r2SCAN+U predicts that Fe4La2Ra2O11 (space group Cmmm) has an electron DOS effective mass of 2.0 m₀, a conduction band effective density of states N_c at 300 K of 6.8e+19 cm⁻³, an energy separation to the next conduction band of the same spin of 0.19 eV, an effective hole mass of 2.3 m₀, a hole DOS effective mass of 5.6 m₀ and a valence band effective density of states N_v at 300 K of 3.3e+20 cm⁻³.
r2SCAN+rVV10 predicts that Nd2LaCs3Se6 (space group C2/m) has an electron DOS effective mass of 1.3 m₀, a conduction band effective density of states N_c at 300 K of 3.5e+19 cm⁻³, an E_CB2 − E_CB1 of 0.33 eV, an effective hole mass of 0.90 m₀, a hole DOS effective mass of 1.7 m₀ and a valence band effective density of states N_v at 300 K of 5.8e+19 cm⁻³.